Formula; Symmetry; Functional; Remark; Pugh's ratio B/G; Longitudinal speed of sound [km/s]; vt [km/s]; Debye velocity [km/s]; Debye temperature [K]; Amorphous limit of the lattice thermal conductivity [W/mK]
La3Pd2Pt7; R-3m; DFT-r2SCAN; metallic, and in good metals electrons carry most of the heat; 3.04; 4.02; 1.92; 2.16; 240; 0.61
h-HoMnO3; -; r2SCAN+U; -; 2.17; 6.18; 3.30; 3.69; 476; 1.3
chalcopyrite BeSiAs2; I-42d; DFT-r2SCAN; -; 1.31; 6.42; 3.95; 4.36; 487; 1.1
Nd6Si4S17; P-1; DFT-r2SCAN; -; 2.76; 4.38; 2.17; 2.43; 253; 0.59
BaYFe2O5; P4/mmm; r2SCAN+U; -; 1.85; 6.50; 3.64; 4.06; 516; 1.4
Ni6InTe2; I4mm; DFT-r2SCAN; metallic, and in good metals electrons carry most of the heat; 2.27; 4.63; 2.44; 2.73; 329; 0.87
Cs2LiBiBr6; Fm-3m; r2SCAN+rVV10; -; 1.86; 2.82; 1.58; 1.76; 161; 0.32
C20H20N2O8Zn; P-1; r2SCAN+rVV10; -; 2.49; 4.47; 2.29; 2.56; 371; 1.2
Fe(TeO3)F; P21/c; r2SCAN+U; -; 1.74; 4.85; 2.77; 3.08; 385; 1.0
Zr6In2C; P4/mmm; DFT-r2SCAN; metallic, and in good metals electrons carry most of the heat; 1.79; 5.26; 2.98; 3.31; 359; 0.83
C9H10AgNO2; P21; r2SCAN+rVV10; -; 2.29; 3.73; 1.96; 2.19; 311; 0.97
AlCr4Te8; F-43m; r2SCAN+rVV10; metallic, and in good metals electrons carry most of the heat; 2.89; 3.30; 1.60; 1.80; 178; 0.40
NbS2Br2; C2/m; r2SCAN+rVV10; -; 1.72; 3.31; 1.90; 2.11; 217; 0.47
YMgPt4; F-43m; DFT-r2SCAN; metallic, and in good metals electrons carry most of the heat; 2.59; 4.41; 2.23; 2.50; 284; 0.72
ramsdellite MnO2; Pnma; r2SCAN+U; -; 1.77; 7.33; 4.16; 4.62; 640; 1.9
Ag4Au5Ga; P-1; DFT-r2SCAN; metallic, and in good metals electrons carry most of the heat; 6.74; 3.22; 1.13; 1.29; 148; 0.46
Ti4GeC2; Cmcm; DFT-r2SCAN; metallic, and in good metals electrons carry most of the heat; 1.58; 8.05; 4.72; 5.23; 664; 1.8
TiNi5As; P4/mmm; DFT-r2SCAN; metallic, and in good metals electrons carry most of the heat; 2.80; 5.84; 2.88; 3.23; 417; 1.2
Hf5Mn4Co; P4/mmm; DFT-r2SCAN; metallic, and in good metals electrons carry most of the heat; 2.08; 4.16; 2.25; 2.51; 293; 0.74
CaZn2In2; I4/mmm; DFT-r2SCAN; metallic, and in good metals electrons carry most of the heat; 1.99; 3.95; 2.17; 2.42; 256; 0.58
BaAuGa; P-6m2; DFT-r2SCAN; metallic, and in good metals electrons carry most of the heat; 2.78; 2.98; 1.47; 1.65; 161; 0.35
Ti2MnNiPt2Al2; P-4m2; DFT-r2SCAN; metallic, and in good metals electrons carry most of the heat; 2.44; 5.62; 2.89; 3.24; 402; 1.1
NiCoP4O12; C2/c; r2SCAN+U; -; 1.73; 6.12; 3.50; 3.89; 509; 1.4
CeP5; P21/m; DFT-r2SCAN; -; 1.43; 4.46; 2.68; 2.96; 319; 0.71